Simulation summary

Q: What does LDA give for ordered Sc$_{0.75}$In$_{0.25}$N (Cmmm)?
A: The volume of the unit cell (16 atoms) is 179.3 Å³ and the volume per atom is 11.21 Å³.

Q: What does r2SCAN give for MnFeSb (P6$_{3}$mc)?
A: The volume of the conventional unit cell is 98.76 Å³ and the number of atoms in the cell is 6.

Task: estimate the r2SCAN result for Cu2 In1 Mn1 S4 (I4̄2m).
Answer: unit cell volume (Z = 2) 321.6 Å³

Q: What does r2SCAN give for Ta$_{2}$Nb$_{3}$VN$_{6}$ (P$\bar{6}$m2)?
A: The conventional cell volume is 123.8 Å³ and the number of formula units Z is 1.

Task: estimate the SevenNet-0 (machine-learned potential) result for Ca$_{4}$As$_{2}$Se (P$\bar{6}$m2).
Answer: unit cell volume (7 atoms) 216.8 Å³

Q: What does PBE give for LiBeSi (P4/nmm)?
A: The unit cell volume is 81.06 Å³ and the number of atoms in the cell is 6.

Task: estimate the r2SCAN result for PtIn$_{6}$Ge$_{2}$O$_{9}$ (Fm$\bar{3}$m).
Answer: unit cell volume 1030 Å³, number of atoms in the cell 72 and volume per atom 14.31 Å³

Task: estimate the SevenNet-l3i5 (machine-learned potential) result for ThCr2Si2-type BaRh$_{2}$As$_{2}$.
Answer: unit cell volume (10 atoms) 219.9 Å³

Task: estimate the revPBE+D3(BJ) result for MgAgInSn (F$\bar{4}$3m).
Answer: conventional cell volume 350.0 Å³ and number of formula units Z 4

Task: estimate the PBE result for Cd3GaN (Pm-3m).
Answer: volume of the conventional unit cell 99.29 Å³ and number of formula units Z 1

Task: estimate the r2SCAN result for TaNb$_{4}$Fe (C2/m).
Answer: cell volume (Z = 2) 203.6 Å³

Task: estimate the r2SCAN result for MgAg7Zn4 (Cmmm).
Answer: volume of the unit cell 389.0 Å³ and number of formula units Z 2

Q: What does PET-OMAD-S (machine-learned potential) give for Si$_{5}$C$_{3}$ (P$\bar{4}$3m)?
A: The volume of the conventional unit cell is 100.1 Å³ and the number of formula units Z is 1.

Q: What does PET-OMat-S (machine-learned potential) give for CuAgPtNiAl$_{4}$ (Pmmm)?
A: The volume of the conventional unit cell is 112.0 Å³ and the number of atoms in the cell is 8.

Q: What does PBEsol give for Ge$_{6}$Si$_{3}$C (R3m)?
A: The unit-cell volume (hexagonal axes) is 591.6 Å³, the number of formula units Z is 3 and the volume per atom is 19.72 Å³.

Q: What does r²SCAN+rVV10 give for BaCd$_{2}$ (Imma)?
A: The volume of the unit cell is 371.6 Å³ and the number of atoms in the cell is 12.

Task: estimate the r²SCAN+D4 result for Sb$_{2}$TeSe$_{2}$ (R$\bar{3}$m).
Answer: unit-cell volume (hexagonal axes, 15 atoms) 437.4 Å³

Q: What does r2SCAN give for La$_{4}$Pd$_{12}$Ag (Im$\bar{3}$m)?
A: The cell volume V is 649.1 Å³, the number of atoms in the cell is 34 and the volume per atom is 19.09 Å³.

Task: estimate the r²SCAN+SOC result for HfRu$_{2}$Si$_{2}$ (I4/mmm).
Answer: unit cell volume (10 atoms) 153.2 Å³

Task: estimate the r²SCAN+rVV10 result for C$_{17}$H$_{15}$ClO$_{5}$ (P$\bar{1}$).
Answer: cell volume (Z = 2) 723.5 Å³

Q: What does EAM (force field) give for hcp Ru (P6$_{3}$/mmc)?
A: The unit cell volume (2 atoms) is 27.16 Å³.

Q: What does HSE06 give for YLu$_{2}$Sc$_{3}$Pd$_{6}$ (Immm)?
A: The unit-cell volume (24 atoms) is 466.0 Å³.

Q: What does PBEsol give for Ti3Mo2Cu (P4/mmm)?
A: The unit cell volume (6 atoms) is 89.68 Å³.

Task: estimate the PBE result for KScNb2O6 (P4/mmm).
Answer: conventional cell volume 128.2 Å³ and number of atoms in the cell 10